DFT results

Task: estimate the DFT-r2SCAN result for Hf4InB2P [P-6m2].
Answer: unit cell volume (Z = 1) 140.8 Å³

Task: estimate the revPBE result for β-brass (CuZn) [Pm-3m].
Answer: unit cell volume (2 atoms) 26.74 Å³

Q: What does DFT-PBEsol give for ZnV2O4 [I41/amd]?
A: The unit cell volume is 287.1 Å³, the number of atoms in the cell is 28 and the volume per atom is 10.25 Å³.

Q: What does PET-OMat-S (machine-learned potential) give for tetragonal FeRuLu2Si2 [P-4m2]?
A: The unit cell volume (Z = 1) is 106.3 Å³.

Task: estimate the DFT-r2SCAN result for orthorhombic Mn3W3B4 [Amm2].
Answer: unit cell volume (20 atoms) 205.2 Å³

Task: estimate the r2SCAN+D3(BJ) result for HfZrTiS2Se4 [Cm].
Answer: unit cell volume 420.3 Å³, number of atoms in the cell 18 and volume per atom 23.35 Å³

Task: estimate the DFT-r2SCAN result for rhombohedral Rh4In3Li2NaF24 [R-3].
Answer: unit cell volume (hexagonal axes) 1277 Å³ and number of atoms in the cell 102

Q: What does DFT (LDA) give for NiAs-type barium oxide [P63/mmc]?
A: The unit cell volume is 78.08 Å³ and the number of formula units Z is 2.

Q: What does DFT-r2SCAN give for CsCl-type AgSc?
A: The unit cell volume is 39.84 Å³, the number of atoms in the cell is 2 and the volume per atom is 19.92 Å³.

Task: estimate the DFT-HSE06 result for CoNi4Al5 [P4/mmm].
Answer: unit cell volume 116.3 Å³ and number of atoms in the cell 10

Q: What does DFT-r2SCAN give for orthorhombic VCsN2 [Cmce]?
A: The unit cell volume is 658.2 Å³, the number of formula units Z is 8 and the volume per atom is 20.57 Å³.

Task: estimate the DFT-PBEsol result for Au2CuPbS4 [I-42m].
Answer: unit cell volume (16 atoms) 353.6 Å³

Task: estimate the DFT (LDA) result for tetragonal Ru2ThGe2 [I4/mmm].
Answer: unit cell volume (Z = 2) 175.7 Å³ and volume per atom 17.57 Å³

Q: What does DFT-HSE06 give for monoclinic Cd2MgCaBa2Sb2As2 [Cm]?
A: The unit cell volume is 596.5 Å³ and the number of atoms in the cell is 20.

Q: What does MACE-MPA-0 (machine-learned potential) give for tetragonal Ni2CaP2 [I4/mmm]?
A: The unit cell volume (10 atoms) is 143.1 Å³.

Q: What does DFT-PBEsol give for monoclinic TiSrP2O8 [C2/m]?
A: The unit cell volume (Z = 2) is 310.0 Å³.

Task: estimate the revPBE+D3 result for cooperite (platinum(II) sulfide).
Answer: unit cell volume 72.52 Å³ and number of atoms in the cell 4

Q: What does DFT-r2SCAN give for monoclinic AlIn3SbAs3 [Cm]?
A: The unit cell volume is 456.1 Å³ and the number of formula units Z is 2.

Q: What does DFT-r2SCAN give for Sr2RuO5 [Pnma]?
A: The unit cell volume (32 atoms) is 424.6 Å³ and the volume per atom is 13.27 Å³.

Task: estimate the DFT-PBE result for B2 MgAg [Pm-3m].
Answer: unit cell volume 36.90 Å³, number of atoms in the cell 2 and volume per atom 18.45 Å³

Task: estimate the DFT-r2SCAN result for Nd3Te2 [Pnma].
Answer: unit cell volume (20 atoms) 637.0 Å³ and volume per atom 31.85 Å³

Q: What does DFT-r2SCAN give for pyrochlore ytterbium titanate?
A: The unit cell volume is 1005 Å³ and the number of formula units Z is 8.

Q: What does DFT-r2SCAN give for Ca3YPt4 [Pm]?
A: The unit cell volume is 180.7 Å³ and the number of atoms in the cell is 8.

Task: estimate the DFT-r2SCAN result for rhombohedral HfMgN2 [R-3m].
Answer: unit cell volume (hexagonal axes, 12 atoms) 134.5 Å³